Calculated properties

r2SCAN+SOC run on Mg₂Zn₂TeSe₃ (R3m) (remark: doubtful: it includes the strain energy of another functional's geometry) finished: mixing energy relative to MgZnSe₂ and MgZnTe₂ in the R3m structure = 46.48 meV atom⁻¹